Simulation summary

InAu2SbBi2 (R3m), (11-20) surface, 4.7 Å film by r²SCAN → surface electron affinity (EA) 4.09 eV
chalcopyrite MgSiAs₂, (101) face, half a plane of As termination above Mg, from the bulk band edges by HSE06 → surface electron affinity (EA) 3.20 eV
KScSeTe (R3m, no. 160), (112̄0) face, slab thickness = 8.2 Å by r²SCAN → surface electron affinity (EA) 2.87 eV
SbSe₂ (C2/m, no. 12), (010) face, SbSe₂ termination above SbSe₂, from the bulk band edges by HSE06 → surface electron affinity (EA) 4.16 eV
BN (P63/mmc), (0001) surface, ending in BN over BN, from the bulk band edges by r2SCAN+rVV10 → surface electron affinity (EA) 1.71 eV [measured: BN (cubic, F-43m): surface electron affinity -0.3 eV]
Zn₂GeSiP₄ (I4̄, no. 82), (110) face, ZnGeP₂ termination above ZnSiP₂, from the bulk band edges by HSE06 → surface electron affinity (EA) 3.89 eV
Ba2SeTe (Pmmn), (010) surface, 10.2 Å film by HSE06 → surface electron affinity (EA) 2.17 eV
CaTlBr₃, In incorporated on the Ca sublattice in a sheet, sublattice concentration 1/6 by HISS → electron affinity (EA) 4.12 eV